Simulation summary

1. monoclinic OsO4 (C2/c, #15), on the r2SCAN+rVV10 structure: RPA crystal cohesive energy 4.58 eV atom⁻¹
2. orthorhombic BaZnOS (Cmcm, #63): DFT (r2SCAN) crystal cohesive energy 4.36 eV atom⁻¹
3. orthorhombic Cs2Ba3(P2O7)2 (P2_12_12_1, #19): r²SCAN+rVV10 crystal cohesive energy 5.60 eV atom⁻¹